Task: estimate the r2SCAN result for NaGe2N3 (Cmc2_1).
Answer: magnetic moment 0.00 μB/formula unit

Q: What does r2SCAN+rVV10 give for BiP5 (P-1)?
A: The total spin moment is 0.00 μB per formula unit.

Q: What does HSE06 give for MnFeNiAl (F-43m)?
A: The magnetic moment is 4.13 μB per formula unit.

Q: What does r2SCAN give for Zr2NiAs2 (P63/mmc)?
A: The magnetic moment is 0.00 μB per formula unit.

Q: What does r2SCAN give for MnFe2Pt9 (P4/mmm)?
A: The magnetic moment is 14.19 μB per formula unit.

Task: estimate the r2SCAN result for ZrNi4Al8 (R-3m).
Answer: magnetic moment 0.00 μB per formula unit

Q: What does r2SCAN+rVV10 give for Cs3W2Br9 (R3m)?
A: The magnetic moment is 0.00 μB per formula unit.

Q: What does r2SCAN give for Sc3O4 (I-43m)?
A: The magnetic moment per formula unit is 0.00 μB.

Q: What does r2SCAN+rVV10 give for GaSnTaS5 (P3m1) (remark: the magnetic order is undecided)?
A: The total magnetic moment is 0.69 μB/formula unit.

Task: estimate the r2SCAN result for ReMn2Os5 (Amm2).
Answer: total magnetic moment per formula unit 2.92 μB

Q: What does PBEsol give for CoNi3 (I4/mmm)?
A: The magnetic moment per formula unit is 3.55 μB.

Task: estimate the r2SCAN result for cubic BaCl2.
Answer: total spin moment 0.00 μB/formula unit

Task: estimate the r2SCAN result for FeCo3Ge (Cmcm).
Answer: net moment per formula unit 7.56 μB

Task: estimate the PBEsol+SOC result for MgMn3STe3 (Amm2) (remark: not the ground state).
Answer: net moment 14.99 μB per formula unit

Q: What does HISS give for Ca2Mn3As2O2 (I-4m2) (remark: another spin order may be lower)?
A: The net magnetic moment is 4.99 μB per formula unit.

Task: estimate the PBE result for YMn4C4 (P4_2/nmc).
Answer: magnetic moment 0.00 μB per formula unit

Q: What does r2SCAN give for ScPd6Bi (Fm-3m)?
A: The magnetic moment is 0.00 μB/formula unit.

Q: What does PBEsol give for MnCo3 (Pm-3m)?
A: The net moment is 1.37 μB/formula unit.

Q: What does r2SCAN give for CuF2 (Pbcn)?
A: The magnetic moment is 0.00 μB per formula unit.

Task: estimate the r2SCAN+rVV10 result for NdOF (F-43m) (remark: 4f moments left out).
Answer: magnetic moment per formula unit 0.00 μB

Task: estimate the rev-vdW-DF2 result for Ni2TiIn (Fm-3m).
Answer: total spin moment 0.00 μB/formula unit

Q: What does r2SCAN give for Cu3F8 (P2_1/c)?
A: The net moment per formula unit is 3.00 μB.

Q: What does r2SCAN give for La2FeAlO6 (P4/mmm) (remark: doubtful; another spin order may be lower)?
A: The magnetic moment per formula unit is 4.33 μB.

Task: estimate the HISS result for Fe3Pt2Pd (P4/mmm) (remark: another spin order may be lower).
Answer: magnetic moment 10.74 μB/formula unit